orthorhombic AuSbS₂ (space group Pnma, No. 62) by BEEF-vdW => cell volume 418.7 Å³, number of formula units Z 4
Nb3F7 (space group I4/mmm) by r2SCAN+rVV10 => cell volume 550.4 Å³, number of atoms in the cell 40
hexagonal ScCoSi₂ (space group P6₃/mmc, No. 194) by r2SCAN => cell volume 113.4 Å³, number of formula units Z 2, volume per atom 14.17 Å³
cubic silver oxide by r2SCAN+rVV10 => cell volume 105.7 Å³, number of atoms in the cell 6
monoclinic MgPbS₂ (space group C2/m, No. 12) by PBEsol => cell volume (24 atoms) 518.8 Å³
triclinic CF₅NS₂ (space group P-1, No. 2) by rev-vdW-DF2 => cell volume (18 atoms) 271.8 Å³
rhombohedral CsRb₂WO₃F₃ (space group R3, No. 146) by PBEsol => cell volume (hexagonal axes, 30 atoms) 582.0 Å³
cubic calcium hydride fluoride (space group F-43m, No. 216) by r2SCAN => cell volume (Z = 4) 159.4 Å³, volume per atom 13.28 Å³
rhombohedral Hf₂RuAl₃ (space group R-3m, No. 166) by HSE06 => cell volume (hexagonal axes) 300.2 Å³, number of atoms in the cell 18
tetragonal BaCu₂SiS₄ (space group I-42m, No. 121) by r2SCAN+rVV10 => cell volume (Z = 2) 327.2 Å³
triclinic SrBiVO₅ (space group P-1, No. 2) by HSE06 => cell volume 259.1 Å³, number of formula units Z 2, volume per atom 16.19 Å³
rhombohedral PtSc₂S₄ (space group R-3m, No. 166) by r2SCAN+rVV10 => cell volume (hexagonal axes) 423.4 Å³, number of formula units Z 3, volume per atom 20.16 Å³
tetragonal NdAgOS (space group P4/nmm, No. 129) by r2SCAN => cell volume (8 atoms) 146.0 Å³
trigonal platinum diselenide (space group P-3m1, No. 164) by PBEsol => cell volume 59.49 Å³, number of atoms in the cell 3
trigonal ordered Ga₀.₅Al₀.₅As (space group P3m1, No. 156) by PBE => cell volume 283.6 Å³, number of atoms in the cell 12, volume per atom 23.64 Å³
AgErTe2 (space group R-3m) by HSE06 => cell volume (hexagonal axes) 348.4 Å³, number of atoms in the cell 12
ScTi2Al5 (space group I4/mmm) by r2SCAN => cell volume (Z = 2) 266.2 Å³
trigonal CsK₂I₃ (space group P-3m1, No. 164) by PBEsol => cell volume (Z = 1) 281.6 Å³
cubic germanium telluride (space group P2₁3, No. 198) by HSEsol => cell volume (Z = 4) 207.8 Å³
triclinic ordered Ba₀.₅Ca₀.₅PAs (space group P-1, No. 2) by PBEsol => cell volume 286.0 Å³, number of atoms in the cell 12
half-Heusler VCoSn by PBE => cell volume (Z = 4) 195.7 Å³
monoclinic Cd₃Mg₃SSe₅ (space group Cm, No. 8) by PBEsol => cell volume 635.6 Å³, number of formula units Z 2
tetragonal Ca₃PbS₄ (space group P4/mmm, No. 123) by rev-vdW-DF2 => cell volume 190.9 Å³, number of atoms in the cell 8
orthorhombic V₂Ru₂Ga (space group Cmcm, No. 63) by PET-MAD-S 1.6 (machine-learned potential) => cell volume 268.8 Å³, number of atoms in the cell 20
hexagonal Au₃Ag₂In₃ (space group P6₃/mcm, No. 193) by PBEsol => cell volume 317.2 Å³, number of formula units Z 2
orthorhombic Pb₄S₃Se (space group Cmmm, No. 65) by PET-OMat-S (machine-learned potential) => cell volume 445.0 Å³, number of formula units Z 2
NaAcTe2 (space group R-3m) by PET-MAD-S 1.6 (machine-learned potential) => cell volume (hexagonal axes) 434.1 Å³, number of atoms in the cell 12
InBN2 (space group P-4m2) by PBEsol => cell volume (4 atoms) 39.49 Å³
cubic PtFe (space group Pm-3m, No. 221) by PBE (remark: not the ground state) => cell volume 28.54 Å³, number of atoms in the cell 2
tetragonal NiPtHfO₆ (space group P4₂nm, No. 102) by r2SCAN+U => cell volume (Z = 2) 202.1 Å³
rhombohedral Ba₂SbH (space group R-3m, No. 166) by PBE => cell volume (hexagonal axes) 421.8 Å³, number of atoms in the cell 12, volume per atom 35.15 Å³
Nb2VCu2 (space group Fmmm) by r2SCAN => cell volume 291.6 Å³, number of formula units Z 4, volume per atom 14.58 Å³